Calculated properties

Formula, Symmetry, Method, Result
CaPdGa2Ge, "Imm2, #44", r²SCAN, energy above the convex hull 33 meV atom⁻¹; E_coh per atom 3.75 eV/atom; DOS(EF) 0.29 per eV per atom; Sommerfeld constant without mass enhancement 3.45 mJ/(mol K²); crystallographic density Dx 6.33 g/cm³
AcAg2Ge2, "I4/mmm, #139", r²SCAN, energy above the convex hull 0.0 meV atom⁻¹; E_coh per atom 3.89 eV/atom; DOS(EF) 0.25 per eV per atom; Sommerfeld constant without mass enhancement 3.00 mJ/(mol K²); crystallographic density Dx 8.86 g/cm³; ΔHf (incl. SOC) -0.486 eV/atom